When MgAu2ZnAl [P3m1] is calculated with DFT-r2SCAN, the E_hull is 16 meV per atom, the cohesive energy per atom is 3.16 eV/atom, the DOS at the Fermi level is 0.22 per eV per atom, the unrenormalised electronic heat capacity coefficient is 2.65 mJ/(mol K²), the mass per unit volume is 9.43 g/cm^3 and the formation energy per atom including spin-orbit coupling is -0.458 eV/atom. We ran DFT-r2SCAN on the Ti-Cr-Pd compound TiCr₃Pd₁₂ [#123] and found that its E_hull is 0.0 meV per atom, its cohesive energy per atom is 4.31 eV/atom, its DOS at the Fermi level is 1.07 per eV per atom, its unrenormalised electronic heat capacity coefficient is 40.2 mJ/(mol K²) and its mass per unit volume is 10.41 g/cm^3. When YCr6S8 [R-3] is calculated with DFT-r2SCAN, the E_hull is 79 meV per atom, the cohesive energy per atom is 4.34 eV/atom, the DOS at the Fermi level is 0.17 per eV per atom, the unrenormalised electronic heat capacity coefficient is 5.9 mJ/(mol K²) and the mass per unit volume is 4.07 g/cm^3. When hafnium titanium carbide (HfTi₂C₂) [#166] is calculated with DFT-r2SCAN, the E_hull is 71 meV per atom, the cohesive energy per atom is 7.03 eV/atom, the DOS at the Fermi level is 0.55 per eV per atom, the unrenormalised electronic heat capacity coefficient is 6.55 mJ/(mol K²), the mass per unit volume is 7.53 g/cm^3 and the formation energy per atom including spin-orbit coupling is -0.841 eV/atom. When the V-Ni-Pt compound VNi₂Pt₂ [#15] is calculated with DFT-r2SCAN, the E_hull is 77 meV per atom, the cohesive energy per atom is 5.39 eV/atom, the DOS at the Fermi level is 1.00 per eV per atom, the unrenormalised electronic heat capacity coefficient is 11.85 mJ/(mol K²), the mass per unit volume is 14.42 g/cm^3 and the formation energy per atom including spin-orbit coupling is -0.319 eV/atom. When lanthanum copper germanide (LaCu₂Ge₂) [#129] is calculated with DFT-r2SCAN, the E_hull is 35 meV per atom, the cohesive energy per atom is 4.46 eV/atom, the DOS at the Fermi level is 0.36 per eV per atom, the unrenormalised electronic heat capacity coefficient is 4.25 mJ/(mol K²) and the mass per unit volume is 7.54 g/cm^3. When the La-In-Bi compound La₈InBi₅ [#82] is calculated with r2SCAN+rVV10, the E_hull is 20 meV per atom, the cohesive energy per atom is 4.55 eV/atom, the DOS at the Fermi level is 0.79 per eV per atom, the unrenormalised electronic heat capacity coefficient is 25.9 mJ/(mol K²), the mass per unit volume is 7.89 g/cm^3 and the formation energy per atom including spin-orbit coupling is -1.019 eV/atom. We ran DFT-r2SCAN on ScPd2Zn [I4/mmm] and found that its E_hull is 0.0 meV per atom, its cohesive energy per atom is 4.23 eV/atom, its DOS at the Fermi level is 0.37 per eV per atom, its unrenormalised electronic heat capacity coefficient is 3.52 mJ/(mol K²) and its mass per unit volume is 8.60 g/cm^3.